DFT results

With DFT-r2SCAN, we obtain for Ag5NiSn2 in Pm a cell volume (8 atoms) of 141.7 Å³.